{"compound": "Ge1 P1 S1", "space_group": "C2/m, No. 12", "method": "r2SCAN+rVV10", "crystal density [g cm⁻³]": 3.351, "⟨dNN⟩ [Å]": 2.252, "a [Å]": 13.98, "b-axis length [Å]": 3.199, "unit cell dimension c [Å]": 6.708, "β (conventional cell) [°]": 116.3}
{"compound": "Ca3La2Pt4", "space_group": "P21/c", "method": "DFT (r2SCAN)", "principal component of the electric field gradient at the lanthanum site [×10²¹ V/m²]": 1.13, "absolute value of the nuclear quadrupole coupling constant of lanthanum [MHz]": 5.63, "highest zero-field quadrupole resonance frequency of the La nuclei [MHz]": 1.20}
{"compound": "Lu3AlO6", "space_group": "Cmc21", "system": "Zr on Lu's site, site 4a at 0 0.1 0, in the growth that favours it most", "method": "r2SCAN with HSE06 band edges", "remark": "further charges may be stable", "midgap formation energy [eV]": -1.02}
{"compound": "Cm3AsS2", "space_group": "Immm", "method": "DFT (r2SCAN)", "enthalpy of formation [eV/atom]": -1.99}
{"compound": "Co(0001) on YPO4(100) (zircon structure)", "method": "r2SCAN+rVV10 with HSE06 band edges", "electron barrier height [eV]": 3.57}
{"compound": "intermetallic PdAg₃ (0001)", "space_group": "P6₃/mmc, No. 194", "system": "thickness t = 11.6 Å", "method": "DFT (r2SCAN)", "remark": "doubtful", "workfunction [eV]": 4.56}
{"compound": "orthorhombic Pd₂Sn", "method": "PBEsol+SOC", "temperature coefficient of resistivity at 300 K [% per K]": 0.34, "specific electrical resistance at 77 K [μΩ·cm]": 4.2, "lowest 8 nm nanowire resistivity among the three axes at 300 K [μΩ·cm]": 31, "current-weighted electron mean free path at 300 K [nm]": 7.9, "Drude relaxation time at 300 K [fs]": 11, "electronic contribution to the thermal conductivity at 300 K (Wiedemann–Franz law) [W/m-K]": 36}
{"compound": "intermetallic PdAl₂", "space_group": "Fm3̄m, No. 225", "method": "DFT-PBEsol", "remark": "without LO-TO splitting", "highest optical phonon frequency at Γ [cm⁻¹]": 284}